Simulation summary

crystal & symmetry & case & method & remark & result \\
\hline
Sr2HfNbO6 & C2/m & - & DFT-r2SCAN & - & Hf 5d PDOS per atom integrated over occupied states 1.9; hafnium 5d band centre (filled states only, Fermi level at zero) -6.64 eV; Nb 4d PDOS per atom integrated over occupied states 2.8; niobium 4d band centre (filled states only, Fermi level at zero) -5.94 eV; O 2p PDOS per atom integrated over occupied states 5.0; oxygen 2p band centre (filled states only, Fermi level at zero) -5.96 eV \\
AlN & - & Ni$_{\mathrm{i}}$ defect & DFT-HSE06 & - & charge-state transition level (2+/+) referenced to the VBM 1.89 eV; charge-state transition level (2+/+) under the CBM 3.71 eV; charge-state transition level (+/0) referenced to the VBM 3.00 eV; charge-state transition level (+/0) under the CBM 2.60 eV \\
La3Mg7Ag4 & C2/m & - & DFT-r2SCAN & - & 5d-projected local density of states at the Fermi level per eV per lanthanum atom 1.64; 4f-projected local density of states at the Fermi level per eV per lanthanum atom 0.13; 4d-projected local density of states at the Fermi level per eV per silver atom 0.041 \\
tetragonal Ru$_2$TaZr & P4/mmm, no. 123 & - & DFT-r2SCAN & - & formation energy per atom -0.53 eV atom⁻¹ \\
orthorhombic Ho$_2$SrS$_4$ & Pnma, no. 62 & at 600 K & DFT-r2SCAN & - & phononic part of the thermal conductivity 1.3 W/m-K; k$_L$ (no isotope scattering) 1.3 W/m-K; lattice thermal conductivity of a polycrystal with 100 nm grains 1.0 W/m-K; lattice heat diffusivity 0.76 mm²/s; isochoric heat capacity Cv 1.68 MJ/(m³ K); heat-capacity-weighted anharmonic linewidth-to-frequency ratio in percent 4.7 \\
rhombohedral Ba$_3$Sb$_2$O$_8$ & R$\bar{3}$m, no. 166 & - & DFT-r2SCAN & - & in-plane (ab) hole effective mass 6.0 m0; c-axis hole effective mass 1.1 m0 \\
orthorhombic In$_8$Ag$_3$Ca$_3$ & Immm, no. 71 & - & DFT-r2SCAN & - & resistivity–mean free path product along the worst axis 32.3 ×10⁻¹⁶ Ω m² \\
KCaScF6 & P-6 & - & DFT-PBEsol & - & Debye temperature from elastic constants 467.1 K \\
orthorhombic BiLi$_4$Cs$_2$Sb & Pmm2, no. 25 & - & DFT-r2SCAN & doubtful & static dielectric constant ε$_0$ 10.8 \\
monoclinic AgMg$_{11}$La & C2/m, no. 12 & - & DFT-r2SCAN & - & average La Bader charge 1.10 e; average Ag Bader charge -4.86 e \\
monoclinic VRb$_2$Cl$_4$F$_2$ & C2/m, no. 12 & - & r2SCAN+U+rVV10 & - & F 2p PDOS per atom integrated over occupied states 5.5; occupied F 2p band center relative to the valence band maximum -4.22 eV \\
trigonal PtAgKF$_6$ & P312, no. 149 & -2% biaxial strain in the (0001) plane & PET-OMat-S (machine-learned potential) & - & elastic strain energy 2.467 meV per atom; average in-plane stress (σ$_{xx}$ + σ$_{yy}$)/2 (tensile > 0) -1.040 GPa \\